Calculated properties

Calculations on monoclinic CaGa2GeO6 (C2/c) with r2SCAN yield an electron density-of-states effective mass of 0.38 m_0, an effective DOS Nc (T = 300 K) of 5.9e+18 cm⁻³, a spacing of the two lowest CBs of 2.48 eV, a hole effective mass mh* of 10 m_0, a valence band DOS mass of 11 m_0 and an effective DOS Nv (T = 300 K) of 8.5e+20 cm⁻³. With r2SCAN+rVV10, we obtain for monoclinic SrCaMg2Cl8 (P2/m) an electron density-of-states effective mass of 0.59 m_0, an effective DOS Nc (T = 300 K) of 1.1e+19 cm⁻³, a spacing of the two lowest CBs of 0.98 eV, a hole effective mass mh* of 4.2 m_0, a valence band DOS mass of 4.6 m_0 and an effective DOS Nv (T = 300 K) of 2.5e+20 cm⁻³. With r2SCAN+rVV10, we obtain for orthorhombic Na2CaHgSb2 (Pmc21) an electron density-of-states effective mass of 0.11 m_0, an effective DOS Nc (T = 300 K) of 9.3e+17 cm⁻³, a spacing of the two lowest CBs of 0.31 eV, a hole effective mass mh* of 0.30 m_0, a valence band DOS mass of 0.96 m_0 and an effective DOS Nv (T = 300 K) of 2.3e+19 cm⁻³. With r2SCAN, we obtain for monoclinic Ba2RuO5(OH) (Cm) an electron density-of-states effective mass of 4.1 m_0, an effective DOS Nc (T = 300 K) of 2.1e+20 cm⁻³, a gap to the next-higher conduction band in the same spin channel of 0.29 eV, a hole effective mass mh* of 10 m_0, a valence band DOS mass of 11 m_0 and an effective DOS Nv (T = 300 K) of 9.3e+20 cm⁻³. With r2SCAN+rVV10, we obtain for orthorhombic C5H9NO2 (P212121) an electron density-of-states effective mass of 9.0 m_0, an effective DOS Nc (T = 300 K) of 6.8e+20 cm⁻³, a spacing of the two lowest CBs of 0.00 eV, a hole effective mass mh* of 5.2 m_0, a valence band DOS mass of 16 m_0 and an effective DOS Nv (T = 300 K) of 1.7e+21 cm⁻³. Calculations on tetragonal Sr2ZrO2S2 (I4/mmm) with r2SCAN yield an electron density-of-states effective mass of 2.0 m_0, an effective DOS Nc (T = 300 K) of 7.1e+19 cm⁻³, a spacing of the two lowest CBs of 0.00 eV, a hole effective mass mh* of 0.88 m_0, a valence band DOS mass of 1.7 m_0 and an effective DOS Nv (T = 300 K) of 5.4e+19 cm⁻³. With r2SCAN+U, we obtain for trigonal FeAmTeO6 (P-31c) an electron density-of-states effective mass of 8.0 m_0, an effective DOS Nc (T = 300 K) of 5.7e+20 cm⁻³, a gap to the next-higher conduction band in the same spin channel of 0.00 eV, an exchange splitting between the conduction band minima of the two spin channels of 1.60 eV, a hole effective mass mh* of 14 m_0 and a valence band DOS mass of 9.1 m_0. With r2SCAN, we obtain for tetragonal La2NHTe (I-4m2) an electron density-of-states effective mass of 0.57 m_0, an effective DOS Nc (T = 300 K) of 1.1e+19 cm⁻³, a spacing of the two lowest CBs of 1.55 eV, a hole effective mass mh* of 1.1 m_0, a valence band DOS mass of 3.0 m_0 and an effective DOS Nv (T = 300 K) of 1.3e+20 cm⁻³. Calculations on monoclinic Ba2V3O9 (P21) with r2SCAN+U yield an electron density-of-states effective mass of 9.1 m_0, an effective DOS Nc (T = 300 K) of 6.9e+20 cm⁻³, a gap to the next-higher conduction band in the same spin channel of 0.17 eV, a valence band DOS mass of 22 m_0, an effective DOS Nv (T = 300 K) of 2.6e+21 cm⁻³ and a splitting between the top valence band and the next same-spin band of 1.10 eV. Calculations on Tb2CBrCl (P3m1) with r2SCAN+rVV10 yield an electron density-of-states effective mass of 1.5 m_0, an effective DOS Nc (T = 300 K) of 4.5e+19 cm⁻³, a spacing of the two lowest CBs of 3.40 eV, a hole effective mass mh* of 1.3 m_0, a valence band DOS mass of 7.0 m_0 and an effective DOS Nv (T = 300 K) of 4.6e+20 cm⁻³. With r2SCAN, we obtain for monoclinic YRuO4 (P21/c) an electron density-of-states effective mass of 1.6 m_0, an effective DOS Nc (T = 300 K) of 5.1e+19 cm⁻³, a gap to the next-higher conduction band in the same spin channel of 0.00 eV, a hole effective mass mh* of 5.4 m_0, a valence band DOS mass of 6.4 m_0 and an effective DOS Nv (T = 300 K) of 4.1e+20 cm⁻³. Calculations on trigonal Rb3Ag2F9 (P-3m1) with r2SCAN yield an electron density-of-states effective mass of 5.4 m_0, an effective DOS Nc (T = 300 K) of 3.2e+20 cm⁻³, a gap to the next-higher conduction band in the same spin channel of 0.24 eV, a hole effective mass mh* of 6.6 m_0, a valence band DOS mass of 8.3 m_0 and an effective DOS Nv (T = 300 K) of 6e+20 cm⁻³.